With DFT (LDA), we obtain for Ni2Ag2In5Bi (space group P3m1) a cell volume V of 201.5 Å³ and a number of atoms in the cell of 10.